1. WCr3 (P4/mmm): r2SCAN magnetic moment 0.03 μB/atom
2. TaHfW2 (Fm-3m, no. 225), in the unit cell of TaNbW2: PBEsol density of states N(E) averaged over approximately E_F ± 0.2 eV 1.019 states/eV per atom, avg. Fermi velocity v_F 6.232 10⁵ m/s, G_VRH 84.91 GPa, modulus of elasticity (Hill average) 229.9 GPa, elastic tensor component C11 368.8 GPa, elastic tensor component C12 208.7 GPa
3. tetragonal Mo2N: HSE06+D3 polycrystalline shear modulus G 121 GPa, isotropic modulus of elasticity E 327 GPa, ν_iso 0.352, elastic tensor component C11 687 GPa, elastic tensor component C12 168 GPa, elastic tensor component C13 279 GPa; vs experimental value: Mo2N (fcc, Fm-3m): Young's modulus 401 GPa (film, nanoindentation)
4. In3GaSn3 (P-1, no. 2): r2SCAN number of electrons in occupied 4p states per Ga atom 1.9, E_F-referenced center of mass of the occupied Ga 4p partial DOS -3.51 eV, number of electrons in occupied 5s states per Sn atom 1.5, E_F-referenced center of mass of the occupied Sn 5s partial DOS -6.77 eV, number of electrons in occupied 5p states per Sn atom 2.4, E_F-referenced center of mass of the occupied Sn 5p partial DOS -2.94 eV